First-principles data

| crystal | symmetry | method | result |
|---|---|---|---|
| K3SbSe3 | P213, cubic | r2SCAN+rVV10 | band-gap shift per unit pressure -4.6 meV/GPa; calculated hydrostatic deformation potential of the gap (dE_g/dlnV) 0.08 eV; calculated volume deformation potential of the minimum direct band gap 0.28 eV; bulk modulus of elasticity 16.8 GPa |
| ZnMoNb14 | P4/mmm, tetragonal | DFT-r2SCAN | optical reflectivity R at 450 nm 56 %; optical reflectivity R at 550 nm 63 %; optical reflectivity R at 633 nm 69 %; optical reflectivity R at 650 nm 69 % |
| VAuCl6 | P-1, triclinic | r2SCAN+U+rVV10 | maximum on-site magnetic moment 1.75 μ_B; saturation magnetic polarisation Js 0.00 T; FM stabilisation energy against the most favourable competing order -2 meV per magnetic atom |
| Sc6Ni5Sn | Cmmm | DFT-r2SCAN | interband contribution to ε2 at 0.5 eV 68; interband contribution to ε2 at 0.75 eV 27; interband contribution to ε2 at 1 eV 13; interband contribution to ε2 at 1.25 eV 7.9; interband contribution to ε2 at 1.5 eV 5.8; interband contribution to ε2 at 2 eV 9.3 |